Computed values

Cu6O8Sc (space group Fm-3m, no. 225) by r²SCAN → volume of the conventional unit cell (Z = 4) 751.2 Å³, volume per atom 12.52 Å³
Sn2P2Se6 (space group R-3) by optB86b-vdW → unit-cell volume (hexagonal axes, Z = 3) 816.0 Å³, volume per atom 27.20 Å³
ScUS3 (space group Cmcm) by r2SCAN+rVV10 → volume of the unit cell 418.2 Å³, number of atoms in the cell 20, volume per atom 20.91 Å³
thenardite-type silver sulfate by PET-MAD (a learned potential that was trained on r2SCAN), at its own relaxed structure and not DFT's → conventional cell volume 770.0 Å³, number of atoms in the cell 56
Ca2Cu5Zn5 (space group Pmmm, no. 47) by r²SCAN → volume of the unit cell (Z = 1) 190.2 Å³
C5Si4Zr (space group I-4, no. 82) by GGA-PBEsol → cell volume 227.1 Å³, number of formula units Z 2
Al2AsGa3P4 (space group R3m, no. 160) by optPBE-vdW → volume of the conventional unit cell (hexagonal axes) 647.5 Å³, number of formula units Z 3
CdKP2Rb3 (space group R3m, no. 160) by SCAN+rVV10 → cell volume (hexagonal axes, Z = 3) 808.8 Å³
CoV3 (space group Pm-3n, no. 223) by MACE-MPA-0 (machine-learned potential) → unit cell volume 98.93 Å³, number of atoms in the cell 8
GeSc2Te4 (space group R-3m, no. 166) by DFT-LDA → volume of the conventional unit cell (hexagonal axes, Z = 3) 597.5 Å³
titanium phosphide (TiP) (space group P63/mmc, no. 194) by DFT-LDA → cell volume V (4 atoms) 60.17 Å³
high-temperature monoclinic Bi2MoO6 by B3LYP (remark: it relaxed far from the starting structure) → conventional cell volume 2352 Å³, number of formula units Z 16